crystal, symmetry, system, functional, remark, result
Ca2LaMoO6, P-1, -, r2SCAN+U shifted to the HSE06 gap, -, "refractive index n (λ → ∞) 2.09; electronic part of the relative permittivity (ε_el) 4.39; refractive index at 589 nm 2.13; Δn (long-wavelength limit) 0.070; birefringence at a wavelength of 589 nm 0.203; E_onset (direct absorption, α = 1/μm) 1.82 eV"
tetragonal SnO2(101) on top of monoclinic SrGa4O7(100), -, -, r2SCAN+rVV10 with HSE06 band edges, -, valence band offset E_v(SnO2) − E_v(SrGa4O7) -0.578 eV; conduction band offset E_c(SnO2) − E_c(SrGa4O7) -2.10 eV
I4/mmm RbAgO(110) on P4/nmm PrOI(001), -, -, r2SCAN+rVV10, -, work of separation (WoS) 0.212 J m⁻²; minimum distance across the interface d_min 3.79 Å; dipole potential step across the interface -0.0863 eV
MgPt5, Cmmm, -, r2SCAN, -, C11 313 GPa; C12 170 GPa; C13 192 GPa; C22 311 GPa; C23 188 GPa; C33 312 GPa
"P63/mmc Li3P(0001) on F-43m InP(111)A, fit 2", -, -, r2SCAN+rVV10 with HSE06 band edges, -, valence band offset E_v(Li3P) − E_v(InP) 0.225 eV; conduction band offset E_c(Li3P) − E_c(InP) 0.129 eV
HfNiSi3, Cmmm, -, r2SCAN, -, "ħω_p (intraband, unscreened) 3.48 eV; smallest principal Drude plasma energy ħω_p 2.28 eV; position of the lowest plasmon resonance 19.20 eV; solar absorptance at zero transmittance 43 %; daylight transmission at 10 nm thickness 21 %; spectral width of the hyperbolic regime 0.00 eV"
Sc3NbCo8, R3m, -, r2SCAN with spin–orbit coupling, -, orbital magnetic moment of niobium with spins along c -0.012 μB; Nb orbital moment for magnetization along the a axis -0.015 μB
amorphous W64Mo36, -, -, r2SCAN, a learned potential made the glass, density (d) 15.448 g/cm^3; mean number of nearest neighbours 12.908; avg. bond length 2.889 Å; E_form 0.407 eV/atom
Cs2AgSbCl6 double perovskite, -, negative charge carriers (e⁻), r2SCAN with spin–orbit coupling, -, "Seebeck coefficient (1e+18 cm⁻³ doping, 900 K) -630 μV/K; Seebeck coefficient (1e+19 cm⁻³ doping, 900 K) -432 μV/K; Seebeck coefficient (1e+20 cm⁻³ doping, 900 K) -239 μV/K; Seebeck coefficient (1e+21 cm⁻³ doping, 900 K) -74 μV/K"
NiGa, C2/m, -, r2SCAN, -, average Ni Bader charge -0.35 e; average Ga Bader charge 0.35 e
BaGaAlO4, C2, -, r2SCAN, -, upper limit of the phonon spectrum 902 1/cm; maximum ω_LO(Γ) 893 1/cm; phonon band centre 371 1/cm; Θ_D from the first moment of the phonon DOS 712 K; largest gap in the phonon spectrum 42 1/cm; zero-point vibrational energy (ZPVE) 69.1 meV/atom
GaAlB3N5, R3m, at 10 GPa, PET-MAD-S 1.6 (machine-learned potential), -, volume 7.6 Å³ per atom
MnAl2O4 spinel, -, -, PBE0, -, calculated energy gap 5.35 eV
NbMo, Cmmm, -, HSE06, -, calculated energy gap 0.00 eV
h-BN, P63/mmc, Fe on B's site, "the study of a defect (r2SCAN+rVV10, along one configuration coordinate)", -, full width at half height of the defect luminescence band at room temperature 0.55 eV; total Huang-Rhys (HR) factor of the defect centre 4.9
CeOCl, P4/nmm, T/K = 600, r2SCAN+U, -, median velocity of phonons carrying heat along the best-conducting direction 2.1 km/s; τ_median of heat carriers along the axis of largest κ 2.1 ps
PdAu3, P6_3/mmc, "point defect Co(Pd), substituted fraction x = 1/6", MS-B86bl, doubtful: it includes the strain energy of another functional's geometry, substitution energy 0.37 eV
C13H13ClFNO6, P21, -, r2SCAN+rVV10, -, energy separation ΔE to the next valence band 0.02 eV
ordered MgTe0.2S0.8, I4/mmm, -, r2SCAN, -, volume 19.5 Å³ per atom
BaInTe2F, P4/mmm, -, TASK, -, DOS within ~0.2 eV of E_F 0.232 states/eV per atom
LaIr2Al2, -, "(100)-oriented film, thickness ≈ 8 Å, indices referred to the ordered cell", LDA, -, work function Φ 4.23 eV
YNiGa2, R-3m, -, HSE12, without LO-TO splitting, maximum zone-center phonon frequency (no LO-TO splitting) 245 1/cm
GeSeS, Pmm2, -, r2SCAN+rVV10, -, Ge phonon band center 202 1/cm; Se phonon band center 148 1/cm; S phonon band center 243 1/cm
MnCoZn2, I4/mmm, -, PBEsol, -, calculated energy gap 0.00 eV